Computed values

Pd$_{2}$Se$_{6}$V (#12) by r2SCAN+rVV10 => mean Pd Bader volume 15.4 Å3, mean V Bader volume 10.3 Å3, mean Se Bader volume 23.8 Å3
Sn$_{2}$Te$_{5}$ (#12) by r2SCAN+rVV10 => energy above hull (E$_{hull}$) 74 meV per atom, cohesive energy E$_{c}$ 2.87 eV/atom, density 5.93 g/cm³, formation energy with SOC -0.087 eV/atom
MgO$_{12}$P$_{3}$Ti$_{2}$ (#167) by r2SCAN+U => average electron effective mass 15.00 mₑ
BeSnAsP (I212121), P vacancy by r2SCAN with HSE06 band edges => PL FWHM (300 K, hole capture, initial charge -1) 0.25 eV
tungsten diphosphide (WP$_{2}$) (#12), ε$_{biax}$ = -1.5% in the (100) plane by PET-OMat-S (machine-learned potential) => lowest ω$_{opt}$(Γ) (< 0 if imaginary) 133.8 cm⁻¹
Au$_{8}$Ge$_{3}$S$_{12}$Si (#1) by GGA-PBEsol => heat of formation -0.1 eV/atom
CuLa$_{5}$ (#12) by r²SCAN => worst-axis resistivity scaling figure of merit ρ$_{0}$ × λ 25.2 ×10⁻¹⁶ Ω m²
F$_{6}$SnSr (#225), self-trapped hole (STH) by r²SCAN => self-trapping energy 1.79 eV, trap level above the valence band edge 4.66 eV, strain energy of the distorted lattice 2.87 eV
Cs2SiSe4 (C2/m), at 300 K by r2SCAN+rVV10 => median mean free path Λ of thermal energy carriers 13 nm, median v$_{g}$ (heat carriers) 1.3 km/s, median relaxation time of heat-carrying phonons 7.4 ps
AuGaTe2 (P1) by PET-OMat-S+D3(BJ) (machine-learned potential) => lowest ω$_{opt}$(Γ) (< 0 if imaginary) 26.33 cm⁻¹
tripotassium hydrogen diselenate (K$_{3}$HSe$_{2}$O$_{8}$) (#15) by r²SCAN => occupation n_2p per O atom 4.9, mean energy of the filled oxygen 2p states measured from the valence band edge -1.87 eV
Al$_{2}$Co$_{5}$Ti$_{3}$ (#123) by PET-OMat-S (machine-learned potential) => bulk modulus K 163 GPa
lisiguangite (BiCuPtS$_{3}$) by r2SCAN+rVV10 => lattice thermal conductivity along the a axis at 300 K from the Boltzmann transport equation with r2SCAN 2.75 W/m-K, BTE-calculated b-direction phonon thermal conductivity κ$_{ph}$ at 300 K in r2SCAN 3.55 W/m-K, κ$_{ph}$ ∥ c (300 K, BTE, r2SCAN) 2.31 W/m-K, phonon mean-free-path at a normalised accumulated thermal conductivity of 0.5 at 300 K (Peierls–Boltzmann equation, r²SCAN) 61.7 nm, r2SCAN-BTE orientationally averaged lattice thermal conductivity at 300 K in the isotopically pure limit 2.90 W/m-K, proportion of heat-carrying phonon scattering due to four-phonon interactions in an r2SCAN BTE calculation at 300 K 10.4 %
AlBiF$_{6}$ (#148), pressure: 12 GPa by r²SCAN (remark: without LO-TO splitting) => ω$_{max}$(Γ) 637 cm⁻¹
AgCd2GaS4 (Pmn21), electrons by HSE06 with spin–orbit coupling => maximum PF/τ at 300 K 1.7 ×10¹⁰ W/(m K² s), maximum PF/τ at 600 K 4.8 ×10¹⁰ W/(m K² s), maximum PF/τ at 900 K 8.5 ×10¹⁰ W/(m K² s)
MoO$_{4}$Y (#15) by r2SCAN+U shifted to the HSE06 gap => long-wavelength refractive index 2.25, ion-clamped dielectric constant 5.08, n at 589 nm 2.35, optical anisotropy Δn in the long-wavelength limit 0.141, Δn at 589 nm 0.172, direct absorption edge (α = 1 μm⁻¹) 2.84 eV